Computed values

With PBE0, we obtain for a Ge-on-Sn substitution (6-fold site) in CaSn₂O₄ [Imma, orthorhombic] (1/8 substitution) a calculated largest energy gap near the Fermi level of 2.926 eV and a calculated HOMO-LUMO gap of 2.926 eV.

Calculations on S substituting for O (site 2 of 4) in Ga2GeO5 [Pnnm] (1 in 20) with B3LYP yield a calculated largest energy gap near the Fermi level of 3.982 eV and a calculated HOMO-LUMO gap of 3.982 eV.